Calculations on the barium rhodium gold antimonide BaRhAuSb2 (P4/nmm, no. 129) with r2SCAN+rVV10 yield a unit cell volume (Z = 2) of 242.9 Å³. With r2SCAN+rVV10, we obtain for K2Zr(BO3)2 (R-3m) a volume of the unit cell (hexagonal axes, Z = 3) of 416.1 Å³ and a volume per atom of 12.61 Å³. With r²SCAN, we obtain for BaAg2Al3 (P6/mmm) a conventional cell volume (Z = 1) of 128.9 Å³. Calculations on GaSb (Fm-3m) with PBEsol yield a unit-cell volume (8 atoms) of 184.7 Å³ and a volume per atom of 23.09 Å³. Calculations on the cerium iron germanide CeFeGe2 (Cmcm, no. 63) with PBEsol yield a unit cell volume (16 atoms) of 283.4 Å³ and a volume per atom of 17.71 Å³. Calculations on AlB3N4 (Pmm2, no. 25) with PBE+D3(BJ) yield a conventional cell volume (Z = 1) of 79.32 Å³. Calculations on the francium silver iodide Fr2AgI5 (Fmmm, no. 69) with r2SCAN+rVV10 yield a cell volume V of 1516 Å³ and a number of formula units Z of 4. With PBEsol, we obtain for intermetallic Ti6MoW3Rh2 (I4mm, no. 107) a volume of the unit cell of 361.8 Å³ and a number of formula units Z of 2.